Calculated properties

We ran r2SCAN+rVV10 on BaSiN2(010) [Cmce] covered by BiGaO3(001) [Pcca] and found that its work of separation is 0.48 J/m², its shortest distance across is 2.75 Å and its interface dipole is 2.17 eV.
We ran r2SCAN+U on rhombohedral UAcCa2O6 in R3 and found that its field gradient Vzz (Ac) is 25.1 ×10²¹ V/m² and its field gradient's asymmetry (Ac) is 0.00.
In experiments on HfS2 (C6), the band gap is 1.96 eV (indirect). We ran HSE06+D3 on hexagonal HfS2 in P63/mmc and found that its calculated band gap is 1.10 eV.
When tetragonal Mo2LaRbO8 in P4/nnc (temp. 300 K) is calculated with DFT-r2SCAN, the lattice thermal conductivity within one 100 nm grain (a) is 1.5 W/(m K), the lattice thermal conductivity within one 100 nm grain (b) is 1.5 W/(m K) and the lattice thermal conductivity within one 100 nm grain (c) is 1.8 W/(m K).
We ran DFT-r2SCAN on orthorhombic CuIrHf in Cmcm (biaxially strained by -1.5% in the (010) plane) and found that its lowest optical phonon at the zone centre (negative if imaginary) is 86.71 cm⁻¹.
We ran r2SCAN+rVV10 on monoclinic AlAgTeS(010) in Cc (Ag-terminated, with Te beneath, from the bulk band edges) and found that its surface electron affinity is 3.75 eV.
We ran r2SCAN+rVV10 on monoclinic Rb2B2S7 in C2/c and found that its energy above hull is 0.0 meV/atom, its cohesive energy is 4.04 eV/atom and its density is 2.64 g/cm³.
When tetragonal Al2Au7Ag in I4/mmm is calculated with DFT-r2SCAN, the bulk modulus is 125 GPa.
When Co5Ge in P2/m is calculated with AM05, the magnetic moment is 1.09 μB/atom.
When GaAs(110) [F-43m] covered by Au(110) [Fm-3m] is calculated with r2SCAN+rVV10 (remark: this method failed a lab check: work of separation), the work of separation is 1.32 J/m².
When tetragonal Fe5SiB2 in I4/mcm is calculated with DFT-r2SCAN, the volume is 9.8 Å³/atom.
We ran r2SCAN+DMFT at 600 K with a fixed double counting on triclinic Cu5Ag4O10 in P-1 (double counting: fixed, bands: r2scan, kelvin: 600) and found that its magnetic ions' share of the states at the poorer edge of the gap by DMFT, taken as 0 if there is no gap or a wide band sets it is 0.00 %.
When cubic Hg3PbF8 in Pm-3m is calculated with DFT-r2SCAN, the volume is 14.9 Å³/atom.
We ran DFT-r2SCAN on orthorhombic NbTa2P in Cmcm and found that its shear modulus is 98.7 GPa, its Young's modulus is 258 GPa, its Poisson ratio is 0.31, its density is 12.3 g/cm³, its hydrostatic bulk modulus is 220 GPa and its universal anisotropy index is 0.21.
When triclinic AlInCu2Se2S2 in P1 is calculated with DFT-HSE06, the lattice thermal conductivity along a at 300 K by the Boltzmann equation in HSE06 is 5.46 W/(m K), the lattice thermal conductivity along b at 300 K by the Boltzmann equation in HSE06 is 5.67 W/(m K), the lattice thermal conductivity along c at 300 K by the Boltzmann equation in HSE06 is 5.58 W/(m K), the free path beyond which half of the heat is carried at 300 K by the Boltzmann equation in HSE06 is 191.8 nm, the mean lattice thermal conductivity with one isotope of each element at 300 K by the Boltzmann equation in HSE06 is 5.56 W/(m K) and the share of the heat-carrying phonons' scattering that is by four-phonon collisions at 300 K by the Boltzmann equation in HSE06 is 13.1 %.
We ran DFT-r2SCAN on half-Heusler NiLuSb in F-43m (remark: without LO-TO splitting) and found that its highest zone-center phonon is 190 cm-1.